Simulation summary

crystal; symmetry; theory; remark; result
tetragonal Mg2CuZnO4; #99; GGA-PBEsol; another spin order may be lower; total spin moment 0.76 μB/formula unit
monoclinic Y4BeBr5; #12; r2SCAN+rVV10; -; net magnetic moment 0.00 μB per formula unit
orthorhombic YMg4Pd; #51; r2SCAN+rVV10; -; net moment 0.00 μB/formula unit
cubic gadolinium nitride; #225; GGA-PBE; -; magnetic moment per formula unit 7.00 μB
rhombohedral CaV4O8; #166; revPBE; another spin order may be lower; net moment per formula unit 5.21 μB
tetragonal EuCoGe3; #107; GGA-PBEsol; other calculations of this phase find no net moment; net moment per formula unit 6.68 μB
orthorhombic Li2FeN2; #72; r2SCAN+rVV10; -; net moment m per formula unit 0.00 Bohr magnetons
rhombohedral MgZnS2; #160; r²SCAN; -; total spin moment 0.00 μB/formula unit
rhombohedral Sc4Sb3Se; #166; r2SCAN+rVV10; -; total spin moment 0.00 μB/formula unit
K3OBr; Pm-3m; r²SCAN; -; net magnetic moment 0.00 μB per formula unit
HfFePt2; P4/mmm; rev-vdW-DF2; -; magnetic moment per formula unit 1.90 μB
corundum-type iridium(III) oxide; -; r²SCAN; -; magnetic moment 0.00 μB/formula unit
Zn7PtTa16O48; C2/m; r2SCANh; -; net moment m per formula unit 0.00 Bohr magnetons
monoclinic CuNiGe3O8; #8; HSE; another spin order may be lower; magnetic moment 3.00 μB per formula unit
La2Co4SbAs3; Amm2; DFT-LDA; another spin order may be lower; total magnetic moment 3.17 μB per formula unit
TlNiAlF6; P312; RS-DDH; -; magnetic moment per formula unit 2.00 μB